Compound & Symmetry & Case & Method & Result \\
\hline
ruthenium carbide RuC$_2$ & Pmmn, No. 59 & - & PBEsol & density of states within about 0.4 eV of the Fermi level 0.512 states/eV per atom; shear modulus (Hill average) 86.86 GPa; Young's modulus (Hill average) 224.8 GPa; highest zone-centre vibration of the computed cell 1442 cm⁻¹; Drude plasma energy (mean over directions) 4.535 eV; resistivity times mean free path, ρλ (mean over directions) 9.905 10⁻¹⁶ Ω m² \\
elemental silver (Ag) & R$\bar{3}$m, No. 166 & substitutional Au impurity (Au$_{Ag}$) (site 1 of 2), 16.7% Au-doped & AM05 & density of states within about 0.4 eV of the Fermi level 0.269 states/eV per atom \\